Calculated properties

Formula; Space group; Method; Result
Y5Ir2Sb; I4/mcm; DFT-r2SCAN; "per-atom electron population of the occupied Y(4d) states 2.0; occupied Y 4d band centre relative to EF -2.20 eV; per-atom electron population of the occupied Ir(5d) states 8.1; occupied Ir 5d band centre relative to EF -2.62 eV; per-atom electron population of the occupied Sb(5s) states 1.5; occupied Sb 5s band centre relative to EF -9.85 eV"
Mg3Ni8In; R3m; DFT-r2SCAN; "per-atom electron population of the occupied Ni(3d) states 8.9; occupied Ni 3d band centre relative to EF -1.90 eV; per-atom electron population of the occupied In(5s) states 1.4; occupied In 5s band centre relative to EF -6.75 eV; per-atom electron population of the occupied In(5p) states 2.7; occupied In 5p band centre relative to EF -4.09 eV"
Sr2Pt4Al3Si; P-4m2; DFT-r2SCAN; "per-atom electron population of the occupied Pt(5d) states 9.1; occupied Pt 5d band centre relative to EF -3.83 eV; per-atom electron population of the occupied Al(3p) states 2.2; occupied Al 3p band centre relative to EF -3.40 eV; per-atom electron population of the occupied Si(3p) states 3.0; occupied Si 3p band centre relative to EF -3.49 eV"
Pd3BiSb; C2/m; DFT-r2SCAN; "per-atom electron population of the occupied Sb(5s) states 1.6; occupied Sb 5s band centre relative to EF -10.02 eV; per-atom electron population of the occupied Sb(5p) states 3.2; occupied Sb 5p band centre relative to EF -4.14 eV"
Ni3Sb(PO4)4; Pm; r2SCAN+U; "per-atom electron population of the occupied P(3p) states 1.1; occupied P 3p band centre relative to EF -5.93 eV; per-atom electron population of the occupied O(2p) states 5.0; occupied O 2p band centre relative to EF -3.93 eV"
Tl3PaPu3S8; R-3m; r2SCAN+rVV10; "per-atom electron population of the occupied Tl(6s) states 1.9; barycentre of the filled part of the Tl 6s band referenced to the valence band edge Ev -5.37 eV; per-atom electron population of the occupied Tl(6p) states 0.8; per-atom electron population of the occupied Pa(6d) states 2.4; per-atom electron population of the occupied Pa(5f) states 1.7; barycentre of the filled part of the Pa 5f band referenced to the valence band edge Ev -1.54 eV"
HoCo2Ge2; I4/mmm; DFT-r2SCAN; "per-atom electron population of the occupied Ge(4p) states 3.1; occupied Ge 4p band centre relative to EF -3.66 eV"
CaYCuGa; F-43m; DFT-r2SCAN; "per-atom electron population of the occupied Y(4d) states 2.2; occupied Y 4d band centre relative to EF -1.79 eV; per-atom electron population of the occupied Cu(3d) states 9.8; occupied Cu 3d band centre relative to EF -2.73 eV; per-atom electron population of the occupied Ga(4s) states 1.4; occupied Ga 4s band centre relative to EF -6.08 eV"